| Crystal | Symmetry | Functional | Bulk modulus B_0 [GPa] |
|---|---|---|---|
| Ba6FGe2N | Fm-3m | r2SCAN+rVV10 | 38 |
| CaPtCu | Imma | r2SCAN+rVV10 | 117 |
| AgAl6Ca | P4/mmm | r2SCAN | 72 |
| In3Sc3Se8Sn | R-3m | MACE-MPA-0 (machine-learned potential) | 32 |
| CaO6Pt2Sr | C2/m | PBEsol | 161 |
| Ge5Ni3Sc2 | Cmc21 | r2SCAN | 121 |
| Rb3InSb2 | Ibam | r2SCAN | 13 |
| Ag3Ti | P63/mmc | PBEsol | 121 |